Calculated properties

crystal	space group	case	theory	mean nearest neighbour distances (Ag–Ge) [Å]	mean nearest neighbour distances (Rh–Ge) [Å]
SrAgRhGe2	#139	random-alloy phase	r²SCAN	2.63	2.48